Task: estimate the PBEsol result for Ti3Mo2N5 [R-3m, no. 166].
Answer: cell volume V (hexagonal axes, 30 atoms) 285.3 Å³ and volume per atom 9.509 Å³

Task: estimate the r²SCAN result for Ti47BeGe48 [Pm].
Answer: volume of the conventional unit cell (Z = 1) 1532 Å³

Task: estimate the r²SCAN result for KTaN2 [I-42d, no. 122].
Answer: cell volume 293.6 Å³, number of formula units Z 4 and volume per atom 18.35 Å³

Q: What does mBEEF give for Pt2FePd5 [I4/mmm, no. 139]?
A: The volume of the unit cell (Z = 2) is 230.7 Å³.

Task: estimate the PBEsol result for HfTiGe [P4/nmm, no. 129].
Answer: conventional cell volume (6 atoms) 103.3 Å³

Task: estimate the OFR2 result for TaNb2MoP4 [Pmm2, no. 25].
Answer: volume of the unit cell (8 atoms) 123.1 Å³

Task: estimate the r2SCAN+rVV10 result for Pb2GeCl6 [P2_12_12_1, no. 19].
Answer: volume of the conventional unit cell (36 atoms) 917.3 Å³

Task: estimate the r²SCAN result for Sc4RuRh3 [I4/mmm, no. 139].
Answer: unit-cell volume 263.0 Å³ and number of atoms in the cell 16